Calculations on rhombohedral HgInPSe (R3m, rhombohedral) with r²SCAN (remark: doubtful: the gap is so narrow that the bands may be inverted) yield a direction-averaged hole mass m$_h$ (harmonic mean) of 0.077 m₀.
With optPBE-vdW, we obtain for monoclinic Cd$_2$MnI$_2$Cl$_4$ (C2/m, monoclinic) (remark: doubtful) a direction-averaged hole mass m$_h$ (harmonic mean) of 1.382 m₀.
With MGGAC, we obtain for monoclinic Ag$_2$CaCl$_4$ (C2/m, monoclinic) (remark: doubtful) a direction-averaged hole mass m$_h$ (harmonic mean) of 1.606 m₀.
Calculations on monoclinic C$_2$H$_4$O$_2$SSe (Pc, monoclinic) (at 3 GPa) with rev-vdW-DF2 yield a direction-averaged hole mass m$_h$ (harmonic mean) of 1.272 m₀.
Calculations on KSnAs (P63mc) (+2% biaxial strain in the (10-10) plane) with WC yield a direction-averaged hole mass m$_h$ (harmonic mean) of 0.342 m₀, a total energy per atom referenced to zero strain of 3.618 meV per atom and an average in-plane stress (tensile positive) of 1.015 GPa.
With PBEsol, we obtain for rhombohedral RaPdCl$_6$ (R-3m, rhombohedral) a direction-averaged hole mass m$_h$ (harmonic mean) of 1.492 m₀, a polycrystalline shear modulus in the Voigt-Reuss-Hill approximation of 10.77 GPa, an isotropic Young's modulus in the Voigt–Reuss–Hill (VRH) scheme of 28.28 GPa, an elastic tensor component C$_{11}$ of 30.92 GPa and an elastic tensor component C$_{12}$ of 16.82 GPa.
With r²SCAN, we obtain for tetragonal Rb$_2$BaMgSb$_2$ (P-4m2, tetragonal) a direction-averaged hole mass m$_h$ (harmonic mean) of 2.387 m₀.
Calculations on trigonal WSSe (P3m1, trigonal) (-0.75% biaxial strain in the (0001) plane) with rev-vdW-DF2 (remark: doubtful) yield a direction-averaged hole mass m$_h$ (harmonic mean) of 0.969 m₀.